DFT results

Q: What does r2SCAN give for HoAu (Cmcm, #63)?
A: The nearest neighbours (Ho–Au) is 2.96 Å.

Task: estimate the r2SCAN result for Na5BiO5 (C2/m, #12).
Answer: nearest neighbours (Bi–O) 2.09 Å and nearest neighbours (Na–O) 2.23 Å

Q: What does r2SCAN give for CrRuIr2 (Pmm2, #25)?
A: The nearest neighbours (Cr–Ru) is 2.65 Å, the nearest neighbours (Cr–Ir) is 2.66 Å and the nearest neighbours (Ru–Ir) is 2.66 Å.

Q: What does r2SCAN give for La6CO3N2 (C2/m, #12)?
A: The nearest neighbours (La–N) is 2.55 Å, the nearest neighbours (La–C) is 2.62 Å and the nearest neighbours (La–O) is 2.63 Å.

Q: What does r2SCAN+U give for MgMn2O4 (P2_1, #4)?
A: The nearest neighbours (Mn–O) is 1.90 Å and the nearest neighbours (Mg–O) is 2.03 Å.

Q: What does r2SCAN give for CuIrS2 (C2/m, #12)?
A: The nearest neighbours (Cu–S) is 2.18 Å and the nearest neighbours (Ir–S) is 2.35 Å.

Q: What does r2SCAN give for MnRuIr6 (P-6m2)?
A: The nearest neighbours (Ru–Ir) is 2.67 Å and the nearest neighbours (Mn–Ir) is 2.69 Å.

Task: estimate the r2SCAN result for ZnZrO3 (R-3c, #167).
Answer: nearest neighbours (Zn–O) 1.91 Å and nearest neighbours (Zr–O) 2.11 Å

Task: estimate the r2SCAN+U result for Na2CuCl4 (C2/m, #12).
Answer: nearest neighbours (Cu–Cl) 2.29 Å and nearest neighbours (Na–Cl) 2.73 Å

Task: estimate the r2SCAN result for type-IV clathrate Si (P6/mmm).
Answer: nearest neighbours (Si–Si) 2.32 Å

Q: What does r2SCAN give for Mg6GaAl2 (C2/c, #15)?
A: The nearest neighbours (Al–Al) is 2.69 Å and the nearest neighbours (Mg–Ga) is 2.75 Å.

Q: What does r2SCAN+rVV10 give for BiSbI6 (C2, #5)?
A: The nearest neighbours (Sb–I) is 3.02 Å and the nearest neighbours (Bi–I) is 3.08 Å.

Task: estimate the r2SCAN result for SrAuAl (P4/nmm, #129).
Answer: nearest neighbours (Au–Al) 2.63 Å and nearest neighbours (Sr–Au) 3.35 Å

Task: estimate the r2SCAN result for NbNi5Pt2 (Pbam, #55).
Answer: nearest neighbours (Ni–Pt) 2.56 Å, nearest neighbours (Ni–Ni) 2.58 Å and nearest neighbours (Nb–Ni) 2.60 Å

Q: What does r2SCAN give for Li2Tl2US4 (C2/m)?
A: The nearest neighbours (Li–S) is 2.42 Å, the nearest neighbours (U–S) is 2.71 Å and the nearest neighbours (Tl–S) is 3.31 Å.

Task: estimate the r2SCAN result for NpP (Fm-3m).
Answer: nearest neighbours (Np–P) 2.88 Å